Calculated properties

crystal; theory; calculated E_g [eV]
hilgenstockite (tetracalcium diphosphate monoxide); HSE06; 6.2